Ba3LaIrO6 (No. 167) | r2SCAN meta-GGA | isochoric heat capacity (50 K): 62 J/(mol K) | isochoric heat capacity (100 K): 130 J/(mol K) | isochoric heat capacity (200 K): 206 J/(mol K) | isochoric heat capacity (298 K): 238 J/(mol K) | isochoric heat capacity (600 K): 264 J/(mol K) | isochoric heat capacity (1000 K): 271 J/(mol K)
Pt5Ni4Co (No. 123), +3.6% shear strain between [110] and [001] | PBEsol+DMFT | electronic heat capacity coefficient γ: 83.61 mJ/(mol K²)
Fe2IrCu (No. 65) | r2SCAN meta-GGA | energy above hull: 89 meV/atom | cohesive energy: 5.13 eV/atom | states at Fermi level: 0.51 per eV per atom | unenhanced Sommerfeld coefficient: 4.80 mJ/(mol K²) | density: 11.95 g/cm³ | formation energy with spin-orbit coupling: -0.042 eV/atom
Y4CdPdAg2 (No. 123), 1 + 1 superlattice | PBEsol+DMFT (remark: doubtful: the k-mesh, or the interpolation on it, may be too coarse) | electronic heat capacity coefficient γ: 10.592 mJ/(mol K²)